Calculated properties

Mg<sub>5</sub>Ni(110) surface [P4/mmm, No. 123] (8.8 Å film) was studied in HSE06 (remark: doubtful: it includes the strain energy of another functional's geometry), where its surface energy per unit area equals 0.88 J m-2.
The (201) surface of Si3O3N2 [Cc] was studied in r2SCAN (remark: may be polar), where its surface energy per unit area equals 2.28 J m-2.
Within PET-OMat-S (machine-learned potential), CsMoTeO<sub>6</sub>(11-20) surface [P312, No. 149] (8.0 Å film) is found to have a surface energy per unit area of 0.27 J m-2.
Within r2SCAN, YS<sub>2</sub>(100) surface [P2<sub>1</sub>/c, No. 14] is found to have a surface energy per unit area of 0.62 J m-2.
Within r2SCAN, Na<sub>6</sub>ZnSn<sub>2</sub>(001) surface [C2/m, No. 12] (Na-terminated, with Na and Sn beneath) is found to have a surface energy per unit area of 0.27 J m-2.
YCu<sub>4</sub>Si<sub>2</sub>(211) surface [P4<sub>2</sub>/mnm, No. 136] was studied in r2SCAN, where its surface energy per unit area equals 1.44 J m-2.
Within r²SCAN+U, the (1 1 0) facet of CaMnP2O7 (calcium manganese pyrophosphate) [P-1] (terminated by 2 O, with Mn beneath) is found to have a surface energy per unit area of 0.44 J m-2.
Within LDA, Ir<sub>2</sub>In<sub>5</sub>(001) surface [C2/c, No. 15] (7.6 Å film) (remark: doubtful: it includes the strain energy of another functional's geometry) is found to have a surface energy per unit area of 1.12 J m-2.
The (21-30) surface of ThNi5 [P6/mmm] was studied in r2SCAN, where its surface energy per unit area equals 2.21 J m-2.
The (010) surface of Ta5Co [Cmmm] (6.6 Å film) was studied in r²SCAN+rVV10, where its surface energy per unit area equals 3.05 J m-2.
SrLa<sub>2</sub>Co(0001) surface [R3m, No. 160] was studied in r2SCAN, where its surface energy per unit area equals 0.34 J m-2.
Within r2SCAN, FeCo<sub>2</sub>(001) surface [P4/mmm, No. 123] is found to have a surface energy per unit area of 2.76 J m-2.
NbRuP(100) surface [Pnma, No. 62] (Nb-terminated, with Ru beneath) was studied in r2SCAN, where its surface energy per unit area equals 2.86 J m-2.
Ca<sub>2</sub>Si(110) surface [Fm-3m, No. 225] was studied in r2SCAN, where its surface energy per unit area equals 0.73 J m-2.
eta-UO<sub>3</sub>(210) surface was studied in r2SCAN, where its surface energy per unit area equals 0.68 J m-2.
Within OFR2, ZrCuSn(010) surface [Pnma, No. 62] (8.6 Å film) (remark: doubtful: it includes the strain energy of another functional's geometry) is found to have a surface energy per unit area of 1.56 J m-2.
Within r2SCAN, Tl<sub>24</sub>SrZn<sub>7</sub>Cl<sub>40</sub>(101) surface [I-4m2, No. 119] is found to have a surface energy per unit area of 0.16 J m-2.
The (100) surface of CuCd2(PO4)2 [P-1] (ending in half a plane of Cu over O) was studied in r2SCAN, where its surface energy per unit area equals 0.66 J m-2.
The (110) surface of Ti4GeSi7 [P-1] (ending in TiGe over Si) was studied in r2SCAN, where its surface energy per unit area equals 1.61 J m-2.
Within r²SCAN+U+rVV10, the (311) surface of spinel MnFe2O4 [Fd-3m] is found to have a surface energy per unit area of 1.66 J m-2.
Within r2SCAN, Ti<sub>3</sub>C<sub>2</sub>N(010) surface [Immm, No. 71] is found to have a surface energy per unit area of 1.60 J m-2.
Within r2SCAN, Li<sub>2</sub>Ni<sub>19</sub>Si<sub>6</sub>O<sub>32</sub>(112) surface [C2/m, No. 12] (remark: may be polar) is found to have a surface energy per unit area of 1.49 J m-2.
Ta<sub>7</sub>W(11-20) surface [R-3m, No. 166] was studied in r²SCAN+rVV10, where its surface energy per unit area equals 3.00 J m-2.
antiperovskite Co<sub>3</sub>ZnN(211) surface was studied in r2SCAN, where its surface energy per unit area equals 2.03 J m-2.
FeNiPt<sub>6</sub>(112) surface [P4/mmm, No. 123] was studied in r2SCAN, where its surface energy per unit area equals 1.75 J m-2.
InHf<sub>4</sub>S<sub>7</sub>(0001) surface [R-3m, No. 166] was studied in r2SCAN, where its surface energy per unit area equals 0.04 J m-2.
Within r²SCAN+rVV10, MnV<sub>4</sub>Te<sub>4</sub>(20-1) surface [Cm, No. 8] is found to have a surface energy per unit area of 0.47 J m-2.
Within r2SCAN, AlNbO<sub>3</sub>(10-2) surface [P2<sub>1</sub>, No. 4] (remark: perhaps lowered by a distortion) is found to have a surface energy per unit area of 1.81 J m-2.
The (310) surface of Ga2O3 [Im-3m] was studied in r2SCAN, where its surface energy per unit area equals 0.85 J m-2.
The (11-21) surface of LuIr3Ga2 [P6/mmm] was studied in PBEsol, where its surface energy per unit area equals 1.60 J m-2.
The (101) surface of Li3RhH6 [Pnma] (ending in H (out of LiH) over Li, Li (out of LiH) and 2 H) was studied in r2SCAN, where its surface energy per unit area equals 0.40 J m-2.
ThCo<sub>2</sub>Sn<sub>2</sub>(001) surface [P4/nmm, No. 129] (terminated by half a layer of Sn, with Co beneath) was studied in r2SCAN, where its surface energy per unit area equals 1.20 J m-2.